{"formula": "Fe1 O2 Rb1", "sg": "Pna21, No. 33", "case": "element: Fe", "xc": "r²SCAN, calibrated", "Mössbauer isomer shift (IS) of iron-57 [mm/s]": 0.30}
{"formula": "Al3 In1 Se4", "sg": "Pm-3m, No. 221", "case": "+0.8% uniaxial strain parallel to [110]", "xc": "PBEsol", "remark": "doubtful", "D(E) averaged from about 0.2 eV below to about 0.2 eV above EF [states/eV per atom]": 0.494}